Computed values

[r²SCAN] Ni8LaSrB2 (P6/mmm, No. 191), Ga interstitial (remark: with one Ni atom pushed out of its site): volume occupied by a single inserted Ga atom = 18.9 Å³